First-principles data

r²SCAN+rVV10 and r²SCAN run on Cd₄Te₂SeS [I-42m] finished: largest thickness-shear coupling k² = 1.4 %, maximum clamped-film piezoelectric constant e31,f = 0.18 C m⁻², maximum energy harvesting figure of merit = 0.34 GPa
r²SCAN run on Cu2ZnSnS4 [I-42m] finished: largest thickness-shear coupling k² = 0.9 %, maximum clamped-film piezoelectric constant e31,f = 0.21 C m⁻², maximum energy harvesting figure of merit = 0.4 GPa
r²SCAN+U and HSE06 run on Ba₃Fe₃NbSi₂O₁₄ [P321] finished: largest thickness-shear coupling k² = 5.6 %, maximum clamped-film piezoelectric constant e31,f = 0.68 C m⁻², maximum energy harvesting figure of merit = 4.2 GPa
r²SCAN run on Na4Al3Si3O12I [P-43n] finished: largest thickness-shear coupling k² = 4.7 %, maximum clamped-film piezoelectric constant e31,f = 0.29 C m⁻², maximum energy harvesting figure of merit = 1.8 GPa
r²SCAN+rVV10 and r²SCAN run on MgCd₇Te₈ [F-43m] finished: largest thickness-shear coupling k² = 0.6 %, maximum clamped-film piezoelectric constant e31,f = 0.11 C m⁻², maximum energy harvesting figure of merit = 0.1 GPa
r²SCAN and HSE06 run on MnV₄Se₈ [F-43m] finished: largest thickness-shear coupling k² = 0.1 %, maximum clamped-film piezoelectric constant e31,f = 0.05 C m⁻², maximum energy harvesting figure of merit = 0.02 GPa
r²SCAN and HSE06 run on Ag2MnGeS4 [I-4] finished: largest thickness-shear coupling k² = 8.0 %, maximum clamped-film piezoelectric constant e31,f = 0.40 C m⁻², maximum energy harvesting figure of merit = 2.2 GPa
r²SCAN run on Na4BeAlSi4O12Cl [I-4] finished: largest thickness-shear coupling k² = 2.2 %, maximum clamped-film piezoelectric constant e31,f = 0.21 C m⁻², maximum energy harvesting figure of merit = 1.1 GPa
r²SCAN run on ZnGa₂Se₃S [P1] finished: largest thickness-shear coupling k² = 0.2 %, maximum clamped-film piezoelectric constant e31,f = 0.09 C m⁻², maximum energy harvesting figure of merit = 0.09 GPa
r²SCAN+U and HSE06 run on RbV₅S₈ [Cm] finished: largest thickness-shear coupling k² = 1.7 %, maximum clamped-film piezoelectric constant e31,f = 0.74 C m⁻², maximum energy harvesting figure of merit = 3.7 GPa
r²SCAN+U and HSE06 run on In₂AlCrO₆ [R3] finished: largest thickness-shear coupling k² = 4.9 %, maximum clamped-film piezoelectric constant e31,f = 0.63 C m⁻², maximum energy harvesting figure of merit = 3.5 GPa
r²SCAN run on Na₂MoO₃(SeO₃) [P2₁3] finished: largest thickness-shear coupling k² = 4.1 %, maximum clamped-film piezoelectric constant e31,f = 0.32 C m⁻², maximum energy harvesting figure of merit = 1.3 GPa
r²SCAN+U and HSE06 run on vanadium oxydifluoride [P1] finished: largest thickness-shear coupling k² = 7.0 %, maximum clamped-film piezoelectric constant e31,f = 0.40 C m⁻², maximum energy harvesting figure of merit = 1.8 GPa
r²SCAN+U and HSE06 run on ScZrMoO₆ [P4₂nm] finished: largest thickness-shear coupling k² = 0.0 %, maximum clamped-film piezoelectric constant e31,f = 0.21 C m⁻², maximum energy harvesting figure of merit = 0.13 GPa
r²SCAN+rVV10 and r²SCAN run on Ge₃TeSe₂ [P3m1] finished: largest thickness-shear coupling k² = 35.8 %, maximum clamped-film piezoelectric constant e31,f = 4.20 C m⁻², maximum energy harvesting figure of merit = 16.1 GPa
r²SCAN run on Sr3C3Te [P-6m2] finished: largest thickness-shear coupling k² = 28.2 %, maximum clamped-film piezoelectric constant e31,f = 1.34 C m⁻², maximum energy harvesting figure of merit = 14.6 GPa